Computed values

r2SCAN predicts that orthorhombic AlTeAt [Pnma, #62] has a cell volume (Z = 4) of 465.6 Å³.
PBE+D3(BJ) gives Sb2Se2Te [C2/m] a cell volume (10 atoms) of 279.4 Å³.